DFT results

Cd3CoCl8 (R-3m); r²SCAN+U+rVV10; net magnetic moment μ 0.00 Bohr magnetons per atom
Ti2P3NO13 (Cc); r²SCAN+U; net magnetic moment μ 0.00 Bohr magnetons per atom
Ba2CaAlGe2 (Ibam); r2SCAN meta-GGA; net magnetic moment μ 0.14 Bohr magnetons per atom
tin diiodide (P42/mnm, No. 136); r2SCAN meta-GGA; net magnetic moment μ 0.00 Bohr magnetons per atom
Ca1 Co1 N1 P1 (P4/nmm, No. 129); r2SCAN meta-GGA; net magnetic moment μ 0.00 Bohr magnetons per atom
enargite-type copper thiophosphate; DFT (PBEsol); net magnetic moment μ 0.00 Bohr magnetons per atom
K1 Nb4 O6 (P4/mmm, No. 123); r2SCAN meta-GGA; net magnetic moment μ 0.00 Bohr magnetons per atom
Li1 Ni1 O4 Sn1 (Imma, No. 74); HSE06 hybrid DFT (remark: the magnetic order is undecided); net magnetic moment μ 0.14 Bohr magnetons per atom
Co4 Ir1 (C2/m, No. 12), under uniaxial strain of -2.4% in the [100] direction, other dimensions fixed; DFT (PBEsol); net magnetic moment μ 1.08 Bohr magnetons per atom
Co1 La1 Ni1 (Imma, No. 74); r2SCAN meta-GGA; net magnetic moment μ 0.00 Bohr magnetons per atom
FeAs (P63/mmc); LDA (VWN) (remark: not the ground state); net magnetic moment μ 0.37 Bohr magnetons per atom
Cs5P2I2 (Cmce); r²SCAN+rVV10; net magnetic moment μ 0.11 Bohr magnetons per atom